Calculated properties

formula	space group	functional	result
tetragonal FePt3Co12	P4/mmm	EAM (force field)	unit cell volume 186.9 Å³; number of formula units Z 1
cubic Fe3Zn	Pm-3m	PET-OMat-S (machine-learned potential)	unit cell volume 48.69 Å³; number of atoms in the cell 4
LiInCl2	P4/mmm	PET-OMat-S (machine-learned potential)	unit cell volume (4 atoms) 91.72 Å³; volume per atom 22.93 Å³
CsTl2Bi	Pmmn	r2SCAN+rVV10	unit cell volume 312.7 Å³; number of atoms in the cell 8
tetragonal BaLa2O2	I4/mmm	PBEsol	unit cell volume 330.4 Å³; number of atoms in the cell 10; volume per atom 33.04 Å³
V6CN	P-1	r2SCAN	unit cell volume 91.84 Å³; number of atoms in the cell 8
BaHfP2O8	C2/m	CHGNet 0.3.0+D3(BJ) (machine-learned potential)	unit cell volume (Z = 2) 360.3 Å³
Ca8Pd2Cu	Cm	r2SCAN	unit cell volume 689.9 Å³; number of formula units Z 2
In3V3N8	P-6	PBE	unit cell volume 213.8 Å³; number of formula units Z 1
cubic Al4AsP3	P-43m	PBEsol	unit cell volume 168.4 Å³; number of atoms in the cell 8
ErBiW2O9	Pnma	optB88-vdW	unit cell volume (52 atoms) 717.1 Å³
orthorhombic MnGe2F6	Ibam	r2SCAN+U	unit cell volume (Z = 4) 568.1 Å³
hexagonal barium titanate	-	rigid-ion Morse (force field)	unit cell volume 399.3 Å³; number of formula units Z 6
Zn3(AsO4)2	P21/c	HSE06	unit cell volume 351.3 Å³; number of formula units Z 2; volume per atom 13.51 Å³
tetragonal MgCuSi	P4/nmm	HSE06	unit cell volume (Z = 2) 94.90 Å³
monoclinic CuPdPt2O4	P2/m	r2SCAN+U	unit cell volume (8 atoms) 98.24 Å³
orthorhombic Ho8Cr7SbO32	I222	r2SCAN+U	unit cell volume 1260 Å³; number of formula units Z 2
Gd3Y13O24	P1	r2SCAN	unit cell volume (Z = 1) 603.2 Å³
tetragonal Cd5SSe4	I-4	PBEsol	unit cell volume 547.8 Å³; number of atoms in the cell 20
cubic Ag3Zn4F12	Im-3	r2SCAN	unit cell volume (Z = 2) 488.7 Å³
CuAu-type InGaP2	-	CHGNet 0.3.0 (machine-learned potential)	unit cell volume 92.13 Å³; number of atoms in the cell 4
tetragonal sodium lanthanum titanate	P4/mmm	PBEsol	unit cell volume (Z = 1) 115.6 Å³
Mg4RhPd	P4/mmm	PBEsol	unit cell volume 103.2 Å³; number of formula units Z 1
cubic Cd2PbO4	Fd-3m	MACE-MPA-0 (machine-learned potential)	unit cell volume (Z = 8) 850.6 Å³; volume per atom 15.19 Å³
tetragonal BaAg2In2	P4/nmm	PBEsol	unit cell volume (10 atoms) 259.7 Å³; volume per atom 25.97 Å³
TaAs	I41md	r2SCAN	unit cell volume (Z = 4) 138.9 Å³
orthorhombic Ga2Al3P4As	Imm2	MACE-MPA-0 (machine-learned potential)	unit cell volume (20 atoms) 425.3 Å³
tetragonal Zn6Te5Se	P-4m2	Stillinger-Weber (force field)	unit cell volume 328.9 Å³; number of formula units Z 1
tetragonal Ir3ZnGa2	P4/mmm	HSE06	unit cell volume 82.05 Å³; number of formula units Z 1; volume per atom 13.67 Å³
monoclinic YSb3S6	P21/m	r2SCAN+rVV10	unit cell volume 488.0 Å³; number of atoms in the cell 20
triclinic BaLaZnNbO6	P1	PBEsol	unit cell volume 130.2 Å³; number of atoms in the cell 10
Ti4GeN3	P63/mmc	r2SCAN	unit cell volume (16 atoms) 177.4 Å³; volume per atom 11.09 Å³